Simulation summary

formula & space group & method & result \\
\hline
Hf2ZrC3 & Pnma & DFT (r2SCAN) & unit-cell volume 304.3 Å³; number of atoms in the cell 24; volume per atom 12.68 Å³ \\
chalcopyrite BeSiAs$_2$ & - & hybrid DFT (HSE06) & unit-cell volume 301.8 Å³; number of formula units Z 4 \\
WNb₂CN₂ & P6̄m2, #187 & DFT (PBEsol) & unit-cell volume (Z = 1) 63.73 Å³ \\
Sn3S2Se & P-3m1 & PET-OMAD-S (machine-learned potential) & unit-cell volume 146.8 Å³; number of formula units Z 1 \\
Ni$_4$Pt$_3$IrSi$_8$ & Pm & SevenNet-0 (machine-learned potential) & unit-cell volume 221.5 Å³; number of atoms in the cell 16 \\
CsCl-type TmCd & Pm-3m & DFT (PBE) & unit-cell volume (Z = 1) 50.52 Å³ \\
ordered In$_{0.5}$Ga$_{0.5}$Te & Pbca & DFT (r2SCAN) & unit-cell volume (32 atoms) 1110 Å³ \\
Lu$_7$Te & Cmcm & r2SCAN+rVV10 & unit-cell volume 883.8 Å³; number of atoms in the cell 32 \\
Co$_2$TaB$_2$ & I4/mmm & HSE03 & unit-cell volume (10 atoms) 94.03 Å³ \\
PtRuW$_2$ & P4/mmm & MS-B86bl & unit-cell volume 59.23 Å³; number of formula units Z 1 \\
Nb6SeS3 & Amm2 & rev-vdW-DF2 & unit-cell volume (20 atoms) 358.9 Å³ \\
PtPd & Pm-3m & DFT (PBEsol) & unit-cell volume (2 atoms) 29.76 Å³ \\
IrSrBaO$_4$ & I4mm & DFT (PBEsol) & unit-cell volume (Z = 2) 199.3 Å³; volume per atom 14.23 Å³ \\
AlAuTi & P6$_3$/mmc & DFT (r2SCAN) & unit-cell volume 98.22 Å³; number of atoms in the cell 6; volume per atom 16.37 Å³ \\
CsK₂TiF₆ (cesium potassium titanium fluoride) & P2₁/c, #14 & r2SCAN+U & unit-cell volume 375.2 Å³; number of atoms in the cell 20 \\
4H-stannic sulfide & - & PBE+D3(BJ) & unit-cell volume (6 atoms) 135.8 Å³; volume per atom 22.63 Å³ \\
Al4Sn & I4/m & DFT (r2SCAN) & unit-cell volume (Z = 2) 181.8 Å³ \\
PtZrGe & Pnma & DFT (r2SCAN) & unit-cell volume 205.6 Å³; number of atoms in the cell 12 \\
filled skutterudite Ru$_4$CeP$_{12}$ & - & PET-OMat-S (machine-learned potential) & unit-cell volume 528.4 Å³; number of formula units Z 2 \\
AlInN$_2$ & P3m1 & DFT (LDA) & unit-cell volume 101.4 Å³; number of formula units Z 2 \\
FeTi3S6 & P-31c & DFT (r2SCAN) & unit-cell volume 351.4 Å³; number of atoms in the cell 20; volume per atom 17.57 Å³ \\
AgPt$_3$Ba$_2$Sb$_4$ & P-4m2 & r2SCAN+rVV10 & unit-cell volume (Z = 1) 244.9 Å³ \\
L12 AuFe$_3$ & - & EAM (force field) & unit-cell volume (Z = 1) 51.74 Å³ \\
HoBaLi$_3$O$_4$ & Pnma & DFT (r2SCAN) & unit-cell volume 456.8 Å³; number of atoms in the cell 36; volume per atom 12.69 Å³ \\
AlZr$_3$ & Pm-3n & rVV10 & unit-cell volume 171.7 Å³; number of formula units Z 2 \\
TiAcO$_2$N & P2$_1$ & DFT (r2SCAN) & unit-cell volume (20 atoms) 258.2 Å³ \\
AgLa$_2$Si & Pmmm & DFT (PBEsol) & unit-cell volume (4 atoms) 100.4 Å³ \\
Hg$_6$PbAs$_2$S$_2$F$_6$ & P3m1 & DFT (r2SCAN) & unit-cell volume (17 atoms) 441.0 Å³ \\
AlGaZnTe$_4$ & I-4 & DFT (r2SCAN) & unit-cell volume (Z = 2) 433.0 Å³; volume per atom 30.93 Å³ \\
BeMgSe$_4$ & P2$_1$/c & DFT (PBE) & unit-cell volume (12 atoms) 241.0 Å³ \\
BiIn$_2$ & P6/mmm & DFT (PBEsol) & unit-cell volume (3 atoms) 85.59 Å³; volume per atom 28.53 Å³ \\
Bi$_2$Ti$_2$ZrSc & I4mm & hybrid DFT (HSE06) & unit-cell volume 259.4 Å³; number of atoms in the cell 12; volume per atom 21.62 Å³ \\